tetragonal ZrO$_2$ (001)/MgGeO$_3$ (110) interface; r2SCAN+rVV10; work of separation (WoS) 1.55 J/m²; shortest interfacial contact distance 1.96 Å; interface dipole potential 0.45 eV